Calculated properties

When MgCo3Si7 [R-3c] is calculated with r2SCAN, the L* value is 77, the a* (CIELAB colour) is -2, the colour coordinate b* is 1 and the colour coordinate C* (CIELAB) is 2.
We ran r2SCAN on Fe2MnAl [P4/mmm] and found that its stiffness matrix element C11 is 166 GPa, its stiffness matrix element C12 is 168 GPa, its stiffness matrix element C13 is 110 GPa, its stiffness matrix element C33 is 258 GPa and its stiffness matrix element C44 is 94.7 GPa.